| Compound | Space group | Case | Method | Result |
|---|---|---|---|---|
| LaMgAuP2 | P3m1 | - | r²SCAN | E(VB) − E(VB−1) 0.00 eV |
| BaSrSF2 | I4mm | - | an estimate of Ce³⁺'s light (r2SCAN+U ΔSCF and a learned potential's force constants, scaled to measurement) | estimated Eem (Ce³⁺, 5d→4f) 2.92 eV |
| NaCe2TaO6 | P21/c | - | r2SCAN+U | mh* (7° from c) 48 mₑ |
| PdRh3Sc4 | P4/mmm | - | r²SCAN | 3d-projected local density of states at the Fermi level per eV per scandium atom 0.34; 4d-projected local density of states at the Fermi level per eV per rhodium atom 0.27; 4d-projected local density of states at the Fermi level per eV per palladium atom 0.21 |
| Sr3InCrO6 | R-3c | - | r2SCAN+U | magnetic moment 0.0 μ_B/atom |
| AgBaAsS3 | C2/m | (001) slab, top layer Ba, then AsS2 | r2SCAN+rVV10 | average surface stress (fxx + fyy)/2 (positive in tension) 0.1 N/m |
| ScLa3S6 | Pnnm | - | r²SCAN | averaged La self-IFC 121 N/m; averaged Sc self-IFC 122 N/m; averaged S self-IFC 96 N/m |
| GaO | P4_12_12 | - | r²SCAN | centroid of the Ga-projected phonon DOS 225 cm⁻¹; centroid of the O-projected phonon DOS 455 cm⁻¹ |